Task: estimate the HSE06 result for Ga₂Al₂As₃Sb (space group C2, monoclinic) (-3% equibiaxial strain in (001), other strain components zero).
Answer: lowest optical phonon at the zone centre (negative if imaginary) 73.12 cm⁻¹

Task: estimate the r2SCAN result for CaNiRuB₂ (space group I4̄m2, tetragonal).
Answer: highest phonon energy 90 meV

Task: estimate the r2SCAN result for TiSnO₄ (space group I4₁md, tetragonal).
Answer: mean phonon frequency (Ti) 274 cm-1, mean phonon frequency (Sn) 207 cm-1 and mean phonon frequency (O) 449 cm-1

Task: estimate the r2SCAN result for InTi₂F₈ (space group Immm, orthorhombic).
Answer: Curie Weiss temperature 172 K

Q: What does WC give for A15 Nb3Pt (space group Pm-3n)?
A: The density of states within about 0.4 eV of the Fermi level is 1.112 states/eV per atom.

Task: estimate the r2SCAN+rVV10 result for F-43m CuI(110) on Fm-3m HfO2(110).
Answer: work of separation 0.657 J/m², shortest distance across 1.91 Å and interface dipole 2.30 eV

Task: estimate the r2SCAN result for NbVW (space group Imma, orthorhombic).
Answer: states at the Fermi level 0.45 per eV per atom

Task: estimate the r2SCAN result for LaMoN₃ (space group R3c, rhombohedral).
Answer: powder d 71.8 pm/V, largest d with pump and harmonic polarised alike 98.2 pm/V and Miller ratio 0.057 pm/V

Q: What does r2SCAN+rVV10 give for IrMo3Te5 (space group P1)?
A: The net moment is 0.0 μB/atom.

Q: What does r2SCAN+rVV10 give for Pd₂AuGa (space group P4/mmm, tetragonal)?
A: The bulk modulus is 176 GPa.

Q: What does r2SCAN give for La₆Ir₄Pd (space group I4̄2m, tetragonal)?
A: The reflectance (450 nm) is 50 %, the reflectance (550 nm) is 53 %, the reflectance (633 nm) is 50 % and the reflectance (650 nm) is 50 %.

Q: What does r2SCAN give for a (001) slab of Cu₂BS₃ (space group Cc, monoclinic) (outermost layer S, subsurface 2 S)?
A: The work function is 6.4 eV.

Q: What does r2SCAN + spin-orbit coupling give for Ba₂NiRh₂ (space group Immm, orthorhombic)?
A: The magnetic anisotropy constant is 0.10 MJ/m³.

Q: What does r2SCAN give for La₅Co₂Te (space group I4/mcm, tetragonal)?
A: The volume is 28 Å³/atom.

Q: What does r2SCAN give for ordered In₀.₅Ga₀.₅N (space group I4̄2d, tetragonal)?
A: The rms displacement along one axis at 298 K (In) is 0.068 Å, the rms displacement along one axis at 298 K (Ga) is 0.063 Å and the rms displacement along one axis at 298 K (N) is 0.069 Å.

Q: What does r2SCAN give for Sc₅HfZr₂ (space group Pbam, orthorhombic)?
A: The reflectance (450 nm) is 49 %, the reflectance (550 nm) is 51 %, the reflectance (633 nm) is 55 % and the reflectance (650 nm) is 56 %.